Simulation summary

TiPdNi₄ (space group F-43m), neutral Pd vacancy, 24-atom cell / DFT (LDA) / density of electronic states g(E) within roughly 0.4 eV on either side of the Fermi level: 1.089 states/eV per atom
K3AuS2 (space group R32) / DFT-HSE06 / calculated band gap: 2.3 eV
Ca₂YAgSe₄ (space group P2/m) / MS0 / average volume per atom: 25 Å³ per atom
LiMg2AgAs2 (space group I-42d) / r²SCAN+rVV10 / density: 4.38 g/cc / energy relative to competing phases: 35 meV atom⁻¹ / cohesive energy: 3.05 eV/atom